First-principles data

DFT (r2SCAN) run on SrPd2P4 (space group Fddd) (remark: metallic, and in good metals electrons carry most of the heat) finished: ratio of bulk to shear moduli (K/G) = 2.55, vl = 5.41 km/s, shear-wave speed cs = 2.74 km/s, Debye sound velocity vD = 3.08 km/s, θ_Debye = 344 K, κL,min = 0.85 W/m-K
r2SCAN+rVV10 run on La2CuTe (space group Cmcm) (remark: metallic, and in good metals electrons carry most of the heat) finished: ratio of bulk to shear moduli (K/G) = 2.39, vl = 3.61 km/s, shear-wave speed cs = 1.87 km/s, Debye sound velocity vD = 2.10 km/s, θ_Debye = 203 K, κL,min = 0.43 W/m-K
DFT (r2SCAN) run on Ba2AgAu3As4 (space group P-4m2) (remark: metallic, and in good metals electrons carry most of the heat) finished: ratio of bulk to shear moduli (K/G) = 2.85, vl = 3.46 km/s, shear-wave speed cs = 1.69 km/s, Debye sound velocity vD = 1.90 km/s, θ_Debye = 198 K, κL,min = 0.47 W/m-K
DFT (r2SCAN) run on KNO3 phase IV (space group Pnma) finished: ratio of bulk to shear moduli (K/G) = 1.75, vl = 4.07 km/s, shear-wave speed cs = 2.32 km/s, Debye sound velocity vD = 2.57 km/s, θ_Debye = 318 K, κL,min = 0.83 W/m-K